Crystal, Symmetry, Method, Remark, Result
Ni2Si3, "P63/mmc, No. 194", LDA, -, conventional cell volume (10 atoms) 124.9 Å³; volume per atom 12.49 Å³
ULa2O6, "P-3m1, No. 164", LDA+U, -, unit cell volume (9 atoms) 125.2 Å³; volume per atom 13.91 Å³
TaWAl6, "P-6m2, No. 187", GGA-PBEsol, -, cell volume (Z = 1) 123.2 Å³
digallium pentatelluride, "I4/m, No. 87", PET-OMat-S+D3(BJ) (machine-learned potential), -, cell volume 424.2 Å³; number of atoms in the cell 14; volume per atom 30.30 Å³
antiperovskite La3InO, "Pm-3m, No. 221", r2SCAN+rVV10, -, unit-cell volume (5 atoms) 129.8 Å³
SnBrF3, "P4/nmm, No. 129", rev-vdW-DF2, -, unit-cell volume 199.0 Å³; number of formula units Z 2; volume per atom 19.90 Å³
CdZr, P4/nmm, GGA-PBEsol, -, unit cell volume (4 atoms) 84.16 Å³; volume per atom 21.04 Å³
2H-AuAlO2, "P63/mmc, No. 194", SevenNet-0 (machine-learned potential), -, cell volume 92.18 Å³; number of atoms in the cell 8
titanium disilicide, "Fm-3m, No. 225", PET-OMat-S (machine-learned potential), -, conventional cell volume (Z = 4) 209.4 Å³
ordered Ga0.5Al1.5NSb, "P-4m2, No. 115", SCAN+rVV10, -, unit-cell volume 143.0 Å³; number of atoms in the cell 8
Zn2ScAl3O8, "R-3m, No. 166", SG4, -, unit cell volume (hexagonal axes) 421.6 Å³; number of atoms in the cell 42
ordered Mo0.25W0.75Rh2, "Cm, No. 8", r²SCAN, -, volume of the unit cell 341.7 Å³; number of atoms in the cell 24; volume per atom 14.24 Å³
Ag3SbO4, "R3c, No. 161", MACE-MPA-0 (machine-learned potential), doubtful, cell volume V (hexagonal axes) 768.4 Å³; number of atoms in the cell 48; volume per atom 16.01 Å³
AlPGeS, "P3m1, No. 156", PET-OMAD-S+D3(BJ) (machine-learned potential), -, cell volume 80.35 Å³; number of atoms in the cell 4; volume per atom 20.09 Å³
NaAuCl2, Amm2, GGA-PBEsol, -, unit-cell volume 171.6 Å³; number of formula units Z 2
CaNa2SiSTe3, "Cm, No. 8", GGA-PBEsol, -, unit-cell volume 438.5 Å³; number of formula units Z 2; volume per atom 27.41 Å³
Ti3Pd5, "P4/mmm, No. 123", BEEF-vdW, -, cell volume V (8 atoms) 127.3 Å³
Mg3SnZn3O7, "R3m, No. 160", GGA-PBEsol, -, cell volume (hexagonal axes) 528.5 Å³; number of formula units Z 3; volume per atom 12.58 Å³
BaLi5, "P6/mmm, No. 191", MACE-MPA-0 (machine-learned potential), -, unit cell volume (6 atoms) 172.1 Å³
ilmenite SnTiO3, -, HISS, -, "unit cell volume (hexagonal axes, Z = 6) 491.0 Å³; volume per atom 16.37 Å³"
claudetite II (arsenious oxide), -, r2SCAN+rVV10, -, unit cell volume (20 atoms) 319.8 Å³
Sc2Rh3Ga, P-3m1, PET-OMat-S (machine-learned potential), -, unit cell volume (12 atoms) 189.1 Å³
TiMnO3, R3c, CHGNet 0.3.0 (machine-learned potential), not the ground state, "volume of the unit cell (hexagonal axes, 30 atoms) 332.2 Å³"
LaGaSe2, "P21, No. 4", HSE, -, unit cell volume 200.4 Å³; number of atoms in the cell 8